According to rev-vdW-DF2, Hf2VWSi4 [Pmmm] has a cell volume of 124.7 Å³, a number of formula units Z of 1 and a volume per atom of 15.59 Å³. At the PET-OMAD-S (machine-learned potential) level, CuPd2Pt [Cmcm] shows a unit cell volume (16 atoms) of 223.4 Å³. According to r2SCAN meta-GGA, LuSb2O4Cl [P4/mmm] has a unit cell volume of 122.5 Å³ and a number of atoms in the cell of 8. At the r2SCAN meta-GGA level, Ga2AlAsSb2 [P3m1] shows a cell volume V of 162.3 Å³, a number of atoms in the cell of 6 and a volume per atom of 27.05 Å³. At the DFT-LDA level, Sr6KRb [P-6m2] shows a cell volume V of 392.0 Å³ and a number of formula units Z of 1. According to LAK, Sn3Cu2AuNi6 [P-3m1] has a cell volume V of 170.2 Å³ and a number of atoms in the cell of 12. According to MACE-MPA-0 (machine-learned potential), Hf2C [R-3m] has a volume of the unit cell (hexagonal axes, Z = 3) of 146.4 Å³. According to SevenNet-0 (machine-learned potential), Ti2CaSrO6 [Pmn21] has a unit-cell volume of 238.6 Å³ and a number of formula units Z of 2. At the GGA-PBEsol level, PdScLiGe [F-43m] shows a cell volume V (16 atoms) of 240.3 Å³ and a volume per atom of 15.02 Å³. According to PET-OMat-S (machine-learned potential), TiNbO4 [Cmmm] has a unit-cell volume (Z = 2) of 138.0 Å³. At the r2SCAN meta-GGA level, In4PAsN2 [P-42m] shows a conventional cell volume of 166.3 Å³ and a number of formula units Z of 1. According to PBE+D3(BJ), Ga2Al2As3Bi [Pm] has a cell volume V of 200.0 Å³ and a number of formula units Z of 1.